VMo2NbC4 (Cmmm, orthorhombic) by HSE06 → cell volume V (Z = 2) 159.8 Å³
Li4CaAs2 (R-3m, rhombohedral) by r²SCAN → unit cell volume (hexagonal axes) 376.3 Å³, number of formula units Z 3, volume per atom 17.92 Å³
LiMg2Sn (Cm) by LDA → cell volume V (Z = 2) 164.9 Å³
W3Mo5 (Cmm2, orthorhombic) by EAM (force field) → cell volume (16 atoms) 252.1 Å³